First-principles data

Formula	Symmetry	Functional	Remark	Result
Cu	R-3m	PBEsol	-	volume of the unit cell (hexagonal axes) 101.8 Å³; number of atoms in the cell 9
UEuBr6	C2/c	r²SCAN+rVV10	-	cell volume 1184 Å³; number of formula units Z 4; volume per atom 37.00 Å³
Ta2TiSi3C6	P3m1	r2SCAN	-	cell volume V 144.7 Å³; number of formula units Z 1
Cd2SrN2	P-3m1	r²SCAN+rVV10	-	cell volume V 82.35 Å³; number of atoms in the cell 5; volume per atom 16.47 Å³
NiAl	C2/m	MEAM (force field)	-	unit-cell volume (12 atoms) 148.6 Å³; volume per atom 12.38 Å³
PtY2Se	R-3m	optB86b-vdW	-	unit-cell volume (hexagonal axes) 289.9 Å³; number of atoms in the cell 12; volume per atom 24.16 Å³
Sc4CSe2	Cmmm	r2SCAN	-	conventional cell volume 289.8 Å³; number of atoms in the cell 14
InPtZrLi	F-43m	vdW-DF3-opt2	-	cell volume V 274.9 Å³; number of formula units Z 4
TiPN3	Cc	r2SCAN	-	unit-cell volume (20 atoms) 251.8 Å³
ZnCd2BeTe4	R3m	r2SCAN	-	unit cell volume (hexagonal axes, 24 atoms) 727.6 Å³
MoZrS5	Pm	PBE	doubtful: the cell's symmetry or starting geometry may have kept it from a lower structure	unit-cell volume 170.6 Å³; number of atoms in the cell 7; volume per atom 24.37 Å³
Ra2Ge	Pnma	HSE06	-	unit cell volume 519.4 Å³; number of atoms in the cell 12
Al2Zn2Pd3	R-3m	r2SCAN	-	cell volume V (hexagonal axes, Z = 3) 319.3 Å³
Ti2TaAl	P4/mmm	r2SCAN	-	volume of the unit cell (Z = 1) 67.67 Å³
Cd3SSe2	Immm	PET-MAD-S 1.6 (machine-learned potential)	-	unit cell volume 264.0 Å³; number of formula units Z 2
SnZnNa2Se2S2	C2	r2SCAN	-	unit cell volume (Z = 2) 424.7 Å³